Computed values

formula; symmetry; method; remark; total magnetic moment per formula unit [μB]
Ba₂SrRuSe₆; No. 148; DFT (PBEsol); another spin order may be lower; 2.12
Pb₂Sc₇N₆; No. 194; r2SCAN+rVV10; -; 0.00
Y4RhGa3; Pmm2; r2SCAN meta-GGA; the magnetic order is undecided; 0.77
MgMnNi₄; No. 216; r2SCAN meta-GGA; -; 6.1